Computed values

With PET-OMat-S (machine-learned potential), we obtain for Al2W (space group Cmmm) (remark: doubtful: it relaxed to a cell whose proportions differ from the given one's by over 8%) a cell volume of 184.1 Å³ and a number of atoms in the cell of 12. Calculations on Li6OTe2 (space group P-3m1) with DFT (PBEsol) yield a cell volume of 144.4 Å³, a number of atoms in the cell of 9 and a volume per atom of 16.05 Å³.